First-principles data

VNiPd6 [P4/mmm]
functional: r2SCAN meta-GGA
ΔE_hull: 29 meV per atom
cohesive energy E_c: 4.39 eV per atom
total DOS at the Fermi energy: 0.91 per eV per atom
γ_bare: 17.12 mJ/(mol K²)
crystallographic density D_x: 10.85 g/cm³

RhFeLaP₂ [I4̄m2]
functional: r2SCAN meta-GGA
ΔE_hull: 46 meV per atom
cohesive energy E_c: 5.20 eV per atom
total DOS at the Fermi energy: 0.72 per eV per atom
γ_bare: 8.55 mJ/(mol K²)
crystallographic density D_x: 6.87 g/cm³

Rh4Pt2Sn2B [I4/mmm]
functional: r2SCAN meta-GGA
ΔE_hull: 0.0 meV per atom
cohesive energy E_c: 5.53 eV per atom
total DOS at the Fermi energy: 0.60 per eV per atom
γ_bare: 12.69 mJ/(mol K²)
crystallographic density D_x: 13.18 g/cm³
formation energy per atom including spin-orbit coupling: -0.419 eV per atom

ZnIrFeTi [I4̄m2]
functional: r2SCAN meta-GGA
ΔE_hull: 121 meV per atom
cohesive energy E_c: 4.90 eV per atom
total DOS at the Fermi energy: 0.36 per eV per atom
γ_bare: 3.44 mJ/(mol K²)
crystallographic density D_x: 10.89 g/cm³
formation energy per atom including spin-orbit coupling: -0.405 eV per atom

YPtCuSi2 [I-4m2]
functional: r2SCAN meta-GGA
ΔE_hull: 8 meV per atom
cohesive energy E_c: 5.51 eV per atom
total DOS at the Fermi energy: 0.31 per eV per atom
γ_bare: 3.70 mJ/(mol K²)
crystallographic density D_x: 8.20 g/cm³
formation energy per atom including spin-orbit coupling: -0.897 eV per atom

Ru₂LaB₂ [I4/mmm]
functional: r2SCAN meta-GGA
ΔE_hull: 63 meV per atom
cohesive energy E_c: 6.31 eV per atom
total DOS at the Fermi energy: 0.42 per eV per atom
γ_bare: 5.00 mJ/(mol K²)
crystallographic density D_x: 7.49 g/cm³

Zn₇AgBa₂ [P4̄m2]
functional: r2SCAN meta-GGA
ΔE_hull: 74 meV per atom
cohesive energy E_c: 1.91 eV per atom
total DOS at the Fermi energy: 0.65 per eV per atom
γ_bare: 15.3 mJ/(mol K²)
crystallographic density D_x: 6.27 g/cm³

ZnAu₂Ca₂ [Immm]
functional: r2SCAN meta-GGA
ΔE_hull: 47 meV per atom
cohesive energy E_c: 3.19 eV per atom
total DOS at the Fermi energy: 0.40 per eV per atom
γ_bare: 4.75 mJ/(mol K²)
crystallographic density D_x: 7.82 g/cm³
formation energy per atom including spin-orbit coupling: -0.700 eV per atom

Cu₂LaSi [P6₃/mmc]
functional: r2SCAN meta-GGA
ΔE_hull: 83 meV per atom
cohesive energy E_c: 4.52 eV per atom
total DOS at the Fermi energy: 0.38 per eV per atom
γ_bare: 3.60 mJ/(mol K²)
crystallographic density D_x: 6.56 g/cm³

BiRh₂La [R3̄m]
functional: r2SCAN meta-GGA
ΔE_hull: 111 meV per atom
cohesive energy E_c: 4.84 eV per atom
total DOS at the Fermi energy: 0.70 per eV per atom
γ_bare: 6.60 mJ/(mol K²)
crystallographic density D_x: 10.25 g/cm³
formation energy per atom including spin-orbit coupling: -0.534 eV per atom

Al₈V [I4/mmm]
functional: r2SCAN meta-GGA
ΔE_hull: 91 meV per atom
cohesive energy E_c: 3.77 eV per atom
total DOS at the Fermi energy: 0.49 per eV per atom
γ_bare: 10.35 mJ/(mol K²)
crystallographic density D_x: 3.14 g/cm³

Zr₂As₂TeS [Imm2]
functional: r2SCAN meta-GGA
ΔE_hull: 90 meV per atom
cohesive energy E_c: 4.85 eV per atom
total DOS at the Fermi energy: 0.07 per eV per atom
γ_bare: 1.08 mJ/(mol K²)
crystallographic density D_x: 6.38 g/cm³
formation energy per atom including spin-orbit coupling: -1.126 eV per atom

CuRh₂La₂ [Immm]
functional: r2SCAN meta-GGA
ΔE_hull: 52 meV per atom
cohesive energy E_c: 5.14 eV per atom
total DOS at the Fermi energy: 0.60 per eV per atom
γ_bare: 7.00 mJ/(mol K²)
crystallographic density D_x: 8.56 g/cm³

Sn₃MnCu₁₃S₁₆ [P4̄3n]
functional: r2SCAN meta-GGA
ΔE_hull: 0.0 meV per atom
cohesive energy E_c: 3.80 eV per atom
total DOS at the Fermi energy: 0.39 per eV per atom
γ_bare: 30.0 mJ/(mol K²)
crystallographic density D_x: 4.75 g/cm³
formation energy per atom including spin-orbit coupling: -0.441 eV per atom

Ga₄Cu₅ [P1̄]
functional: r2SCAN meta-GGA
ΔE_hull: 96 meV per atom
cohesive energy E_c: 3.45 eV per atom
total DOS at the Fermi energy: 0.28 per eV per atom
γ_bare: 5.85 mJ/(mol K²)
crystallographic density D_x: 8.41 g/cm³

Zr₆CBi [R3̄]
functional: r2SCAN meta-GGA
ΔE_hull: 68 meV per atom
cohesive energy E_c: 5.88 eV per atom
total DOS at the Fermi energy: 0.42 per eV per atom
γ_bare: 7.92 mJ/(mol K²)
crystallographic density D_x: 7.44 g/cm³
formation energy per atom including spin-orbit coupling: -0.363 eV per atom

Cu₂Ir₇La₃ [R3̄m]
functional: r2SCAN meta-GGA
ΔE_hull: 0.0 meV per atom
cohesive energy E_c: 6.38 eV per atom
total DOS at the Fermi energy: 0.60 per eV per atom
γ_bare: 16.9 mJ/(mol K²)
crystallographic density D_x: 14.61 g/cm³
formation energy per atom including spin-orbit coupling: -0.592 eV per atom

AlY₂Ge₃ [Pnma]
functional: r2SCAN meta-GGA
ΔE_hull: 6 meV per atom
cohesive energy E_c: 4.63 eV per atom
total DOS at the Fermi energy: 0.35 per eV per atom
γ_bare: 4.92 mJ/(mol K²)
crystallographic density D_x: 5.54 g/cm³

CoZr₂Hf [Cmcm]
functional: r2SCAN meta-GGA
ΔE_hull: 61 meV per atom
cohesive energy E_c: 5.76 eV per atom
total DOS at the Fermi energy: 0.79 per eV per atom
γ_bare: 7.44 mJ/(mol K²)
crystallographic density D_x: 8.87 g/cm³
formation energy per atom including spin-orbit coupling: -0.149 eV per atom

Ga₄Au₃Ba [P4/mmm]
functional: r2SCAN meta-GGA
ΔE_hull: 0.0 meV per atom
cohesive energy E_c: 3.44 eV per atom
total DOS at the Fermi energy: 0.37 per eV per atom
γ_bare: 6.88 mJ/(mol K²)
crystallographic density D_x: 9.70 g/cm³
formation energy per atom including spin-orbit coupling: -0.507 eV per atom

Pt₉TiY₂ [P4/mmm]
functional: r2SCAN meta-GGA
ΔE_hull: 1 meV per atom
cohesive energy E_c: 6.36 eV per atom
total DOS at the Fermi energy: 0.55 per eV per atom
γ_bare: 15.6 mJ/(mol K²)
crystallographic density D_x: 16.65 g/cm³
formation energy per atom including spin-orbit coupling: -0.981 eV per atom

NbLaGe [I4/mmm]
functional: r2SCAN meta-GGA
ΔE_hull: 74 meV per atom
cohesive energy E_c: 5.37 eV per atom
total DOS at the Fermi energy: 0.58 per eV per atom
γ_bare: 4.08 mJ/(mol K²)
crystallographic density D_x: 7.11 g/cm³

Ag₂RbCs₂Br₇ [I4/mmm]
functional: r2SCAN+rVV10
ΔE_hull: 13 meV per atom
cohesive energy E_c: 2.83 eV per atom
total DOS at the Fermi energy: 0.18 per eV per atom
γ_bare: 5.0 mJ/(mol K²)
crystallographic density D_x: 4.66 g/cm³

Pt₉PdHf₂ [P4/mmm]
functional: r2SCAN meta-GGA
ΔE_hull: 5 meV per atom
cohesive energy E_c: 6.45 eV per atom
total DOS at the Fermi energy: 0.80 per eV per atom
γ_bare: 22.8 mJ/(mol K²)
crystallographic density D_x: 19.44 g/cm³
formation energy per atom including spin-orbit coupling: -0.768 eV per atom